[DFT-r2SCAN] AlB2-type uranium disilicide: average Bader charge of U = 1.39 e, average Bader charge of Si = -0.70 e